With DFT (PBEsol), we obtain for SrPtAl2Si in I4mm a resistivity at 300 K of 17.3 μΩ cm.